| Formula | Case | Functional | Remark | Result |
|---|---|---|---|---|
| ZrO2 | Co migration by the interstitial mechanism, monoclinic, charge +3, unpaired electrons: 2 | RPA+ on r2SCAN's orbitals | If the spin changes on the way, to 4 unpaired electrons, the barrier in r2SCAN could be as low as 2.93 eV; this method missed its lab check | migration energy within the (1 0 0) plane 3.03 eV |
| AlAs | Inᵢ diffusion, zinc-blende, 3+ charge state | HSE06 hybrid DFT | - | 3D migration barrier 1.52 eV |